[r2SCAN] Sc₄Nb₂C₃Bi₃ (space group No. 15): E_hull = 152 meV atom⁻¹, atomisation energy per atom = 5.53 eV/atom, DOS at the Fermi level = 0.44 per eV per atom, Sommerfeld constant without mass enhancement = 12.6 mJ/(mol K²), calculated density = 7.94 g/cm^3, formation energy with SOC = -0.626 eV/atom
[r2SCAN] La3AcH8 (space group Pm-3m): E_hull = 3 meV atom⁻¹, atomisation energy per atom = 3.56 eV/atom, DOS at the Fermi level = 0.30 per eV per atom, Sommerfeld constant without mass enhancement = 8.4 mJ/(mol K²), calculated density = 5.76 g/cm^3, formation energy with SOC = -0.723 eV/atom
[r2SCAN] ordered Ba₀.₆₂₅Ca₀.₃₇₅ (space group No. 123): E_hull = 13 meV atom⁻¹, atomisation energy per atom = 2.04 eV/atom, DOS at the Fermi level = 0.72 per eV per atom, Sommerfeld constant without mass enhancement = 1.70 mJ/(mol K²), calculated density = 2.89 g/cm^3
[r2SCAN] Fe₆CoSi (space group No. 123): E_hull = 29 meV atom⁻¹, atomisation energy per atom = 4.82 eV/atom, DOS at the Fermi level = 0.53 per eV per atom, Sommerfeld constant without mass enhancement = 9.92 mJ/(mol K²), calculated density = 7.68 g/cm^3
[r2SCAN] Y3Zn3Ga8 (space group Immm): E_hull = 42 meV atom⁻¹, atomisation energy per atom = 3.31 eV/atom, DOS at the Fermi level = 0.31 per eV per atom, Sommerfeld constant without mass enhancement = 10.1 mJ/(mol K²), calculated density = 6.64 g/cm^3
[r²SCAN+rVV10] Co₂TiTe₃ (space group No. 11): E_hull = 71 meV atom⁻¹, atomisation energy per atom = 4.13 eV/atom, DOS at the Fermi level = 0.35 per eV per atom, Sommerfeld constant without mass enhancement = 5.04 mJ/(mol K²), calculated density = 6.55 g/cm^3, formation energy with SOC = -0.386 eV/atom
[r2SCAN] Ba₆IrPtAg₂ (space group No. 146): E_hull = 80 meV atom⁻¹, atomisation energy per atom = 3.40 eV/atom, DOS at the Fermi level = 0.76 per eV per atom, Sommerfeld constant without mass enhancement = 17.8 mJ/(mol K²), calculated density = 5.66 g/cm^3, formation energy with SOC = -0.293 eV/atom
[r²SCAN+rVV10] SrCa₂InN (space group No. 123): E_hull = 64 meV atom⁻¹, atomisation energy per atom = 3.50 eV/atom, DOS at the Fermi level = 0.44 per eV per atom, Sommerfeld constant without mass enhancement = 5.20 mJ/(mol K²), calculated density = 3.87 g/cm^3
[r2SCAN] ScMgZrZn (space group No. 99): E_hull = 55 meV atom⁻¹, atomisation energy per atom = 3.39 eV/atom, DOS at the Fermi level = 0.51 per eV per atom, Sommerfeld constant without mass enhancement = 4.80 mJ/(mol K²), calculated density = 4.57 g/cm^3
[r2SCAN] LaCoGaN (space group No. 129): E_hull = 69 meV atom⁻¹, atomisation energy per atom = 4.89 eV/atom, DOS at the Fermi level = 0.38 per eV per atom, Sommerfeld constant without mass enhancement = 3.56 mJ/(mol K²), calculated density = 7.23 g/cm^3
[r2SCAN] VFeGaC (space group No. 164): E_hull = 129 meV atom⁻¹, atomisation energy per atom = 5.18 eV/atom, DOS at the Fermi level = 0.40 per eV per atom, Sommerfeld constant without mass enhancement = 3.80 mJ/(mol K²), calculated density = 6.97 g/cm^3
[r2SCAN] ReMnIr6 (space group P4/mmm): E_hull = 0.0 meV atom⁻¹, atomisation energy per atom = 6.93 eV/atom, DOS at the Fermi level = 0.61 per eV per atom, Sommerfeld constant without mass enhancement = 11.44 mJ/(mol K²), calculated density = 20.45 g/cm^3, formation energy with SOC = -0.235 eV/atom